1. monoclinic Np$_2$PuScP$_4$ in P2/m: hybrid DFT (HSE06) computed bandgap energy 0.0 eV
2. trigonal SrMg$_2$H$_6$ in P$\bar{3}$1m, -2.25% (11$\bar{2}$0) biaxial strain: HISS computed bandgap energy 4.5 eV
3. hexagonal HfNi$_6$Zn in P$\bar{6}$m2: hybrid DFT (HSE06) computed bandgap energy 0.0 eV
4. orthorhombic HgH$_2$SCl$_2$ in Cmc2$_1$: r2SCAN+rVV10 computed bandgap energy 2.8 eV
5. cubic BaSrMgWO$_6$ in F$\bar{4}$3m: r2SCAN+rVV10 computed bandgap energy 3.3 eV
6. rhombohedral Rb$_3$KCaCl$_6$ in R$\bar{3}$c: hybrid DFT (HSE06) computed bandgap energy 6.6 eV
7. pyrite-type SiO2 in Pa-3: PBE0 computed bandgap energy 7.4 eV; vs expt.: SiO2 (phase not stated): band gap = 9.0 eV (indirect)
8. tetragonal NaAg$_4$Br$_5$ in I4/mmm, -0.8% (001) biaxial strain: DFT (PBEsol) computed bandgap energy 0.6 eV
9. Ti2PtSe6 in C2/m, at 4.5 GPa: HSE06+D3(BJ) computed bandgap energy 0.0 eV
10. orthorhombic BaCaCdPAs in Cmc2$_1$: DFT (PBEsol) computed bandgap energy 0.8 eV
11. tetragonal AgBiCr$_2$O$_8$ in I$\bar{4}$: hybrid DFT (HSE06) computed bandgap energy 2.5 eV
12. orthorhombic Ge$_3$N in Cmmm: optB88-vdW computed bandgap energy 0.0 eV
13. cubic Li$_2$ZnTi$_3$O$_8$ in P2$_1$3, +1.6% (001) biaxial strain: mBEEF computed bandgap energy 3.7 eV
14. Cu2SnO2 in C2/c: hybrid DFT (HSE06) computed bandgap energy 1.3 eV
15. rhombohedral TlZn$_4$Sb$_3$O$_{12}$ in R3: hybrid DFT (HSE06) computed bandgap energy 3.3 eV
16. RhPt2Al2 in Cmmm: DFT (r2SCAN) computed bandgap energy 0.0 eV